{"compound": "Ag2ZnIn", "space_group": "Cmmm", "method": "DFT-PBEsol", "average DOS within approximately ±0.2 eV of the Fermi level [states/eV per atom]": 0.262, "Fermi-surface average of v_F [10⁵ m/s]": 10.80, "Hill-averaged shear modulus G_H [GPa]": 17.34, "VRH Young's modulus [GPa]": 48.92, "polycrystalline Poisson's ratio ν (Hill average)": 0.411, "longitudinal acoustic velocity (polycrystalline average) [km s⁻¹]": 3.481}
{"compound": "monoclinic IrPt3Ge4", "space_group": "C2/m, monoclinic", "method": "MVS", "average DOS within approximately ±0.2 eV of the Fermi level [states/eV per atom]": 0.298}
{"compound": "tetragonal CuSc2Si2", "space_group": "P4/mbm, tetragonal", "system": "on the lattice of Sc2AgSi2", "method": "WC", "average DOS within approximately ±0.2 eV of the Fermi level [states/eV per atom]": 0.526}
{"compound": "fluorite-type PtGa2", "space_group": "Fm-3m", "system": "-1% uniaxial strain along [001]", "method": "DFT-PBEsol", "average DOS within approximately ±0.2 eV of the Fermi level [states/eV per atom]": 0.378, "Fermi-surface average of v_F [10⁵ m/s]": 10.58, "intraband plasma frequency ω_p (isotropic average) [eV]": 8.277, "in-plane Drude plasma frequency [eV]": 8.348, "intraband plasma energy for polarisation parallel to the c axis [eV]": 8.134, "⟨ρλ⟩ (orientational average) [10⁻¹⁶ Ω m²]": 8.075}
{"compound": "cubic Pt3Si", "space_group": "Pm-3m, cubic", "method": "r²SCAN+rVV10", "average DOS within approximately ±0.2 eV of the Fermi level [states/eV per atom]": 0.346, "Fermi-surface average of v_F [10⁵ m/s]": 3.473, "intraband plasma frequency ω_p (isotropic average) [eV]": 2.893, "⟨ρλ⟩ (orientational average) [10⁻¹⁶ Ω m²]": 22.88}
{"compound": "BaZnGa", "space_group": "P63/mmc", "system": "on the lattice of SrZnGa", "method": "DFT (r2SCAN)", "average DOS within approximately ±0.2 eV of the Fermi level [states/eV per atom]": 1.053, "intraband plasma frequency ω_p (isotropic average) [eV]": 3.244, "in-plane Drude plasma frequency [eV]": 3.112, "intraband plasma energy for polarisation parallel to the c axis [eV]": 3.492, "⟨ρλ⟩ (orientational average) [10⁻¹⁶ Ω m²]": 15.51, "(ρλ)_ab [10⁻¹⁶ Ω m²]": 18.80}
{"compound": "tetragonal Sn4NiMn", "space_group": "P4/mmm, tetragonal", "method": "SCAN", "remark": "not the ground state", "average DOS within approximately ±0.2 eV of the Fermi level [states/eV per atom]": 0.400, "spin polarization P close to the Fermi level [%]": 4.71, "largest atomic spin magnetic moment [μ_B]": 3.735}
{"compound": "RhSn2", "space_group": "I4/mcm", "system": "+1% biaxial strain in the (110) plane", "method": "DFT-PBEsol", "average DOS within approximately ±0.2 eV of the Fermi level [states/eV per atom]": 0.407, "strain energy [meV atom⁻¹]": 2.292, "half-trace of the in-plane stress tensor (compression negative) [GPa]": 2.165}
{"compound": "Sc4SnC2Sb", "space_group": "P-6m2", "method": "DFT-PBEsol", "remark": "doubtful: the average over energy may be far from the value at the Fermi level itself, and can even change the other way", "average DOS within approximately ±0.2 eV of the Fermi level [states/eV per atom]": 0.365}
{"compound": "Mn2Fe2Ni3", "space_group": "R3m", "method": "DFT-PBEsol", "average DOS within approximately ±0.2 eV of the Fermi level [states/eV per atom]": 1.429, "spin polarization P close to the Fermi level [%]": -4.99, "largest atomic spin magnetic moment [μ_B]": 2.026}
{"compound": "trigonal Pt2Ir(10-10) slab", "space_group": "P-3m1, trigonal", "system": "12.0 Å film", "method": "r²SCAN+SOC", "average DOS within approximately ±0.2 eV of the Fermi level [states/eV per atom]": 1.337}
{"compound": "V2GaGe", "space_group": "P63/mmc", "method": "v2-sregTM", "remark": "doubtful", "average DOS within approximately ±0.2 eV of the Fermi level [states/eV per atom]": 0.875}
{"compound": "cubic Ru2TiHf", "space_group": "Fm-3m, cubic", "method": "PBEsol+SOC", "average DOS within approximately ±0.2 eV of the Fermi level [states/eV per atom]": 0.221}
{"compound": "tetragonal Fe4ScSi2(001) slab", "space_group": "P42/mnm, tetragonal", "system": "7.4 Å film", "method": "DFT-PBEsol", "average DOS within approximately ±0.2 eV of the Fermi level [states/eV per atom]": 0.881, "spin polarization P close to the Fermi level [%]": -8.61, "largest atomic spin magnetic moment [μ_B]": 2.030}
{"compound": "tetragonal PdIrLaSb2", "space_group": "P4/nmm, tetragonal", "system": "-4.5% uniaxial strain along [001], other dimensions held", "method": "DFT (r2SCAN)", "average DOS within approximately ±0.2 eV of the Fermi level [states/eV per atom]": 0.390, "strain energy [meV atom⁻¹]": 26.94, "uniaxial stress (tension positive) [GPa]": -8.603}
{"compound": "hexagonal GaTi4C2As", "space_group": "P-6m2, hexagonal", "method": "DFT-PBEsol", "average DOS within approximately ±0.2 eV of the Fermi level [states/eV per atom]": 0.540, "Hill-averaged shear modulus G_H [GPa]": 84.59, "VRH Young's modulus [GPa]": 216.1, "elastic constant C11 [GPa]": 246.7, "elastic constant C12 [GPa]": 136.9, "elastic constant C13 [GPa]": 102.3}